Simulation summary

With SevenNet-0+D3(BJ) (machine-learned potential), we obtain for LiAl2NbO6 [R3] a lowest optical phonon at the zone centre (negative if imaginary) of 208.3 cm⁻¹.
With PET-OMat-S+D3(BJ) (machine-learned potential), we obtain for Zr2Sn2PtS10 [P-3m1] (at 1 GPa) a lowest optical phonon at the zone centre (negative if imaginary) of 19.77 cm⁻¹.
Calculations on La2NiAuN [P4/mmm] with r²SCAN yield a reflectance (450 nm) of 46 %, a reflectance (550 nm) of 54 %, a reflectance (633 nm) of 53 % and a reflectance (650 nm) of 53 %.
With r2SCAN+U, we obtain for Ca8Fe5W3O24 [P-1] a magnetisation of 0.35 T and a spin polarisation at Fermi level of -100 %.
Calculations on holes in Zn2Ta2O7 [C2/m] with r2SCAN + SOC yield a Seebeck coefficient at 900 K (doping 1e+18 per cm³) of 822 μV/K, a Seebeck coefficient at 900 K (doping 1e+19 per cm³) of 623 μV/K, a Seebeck coefficient at 900 K (doping 1e+20 per cm³) of 425 μV/K and a Seebeck coefficient at 900 K (doping 1e+21 per cm³) of 228 μV/K.
Calculations on Bi2NiO6 [P42/mnm] with r2SCAN+U yield a volume of 12.6 Å³/atom.
Calculations on BaIn2Te4 [I4/m] with HSE yield a computed least direct gap of 2.38 eV, a computed band gap with spin-orbit coupling of 1.34 eV and a computed least direct gap with spin-orbit coupling of 2.24 eV.
With r2SCAN+rVV10, we obtain for Ba3Ga2As4 [C2/c] a mean Bader basin volume (Ba) of 29.0 Å³, a mean Bader basin volume (Ga) of 17.1 Å³ and a mean Bader basin volume (As) of 36.7 Å³.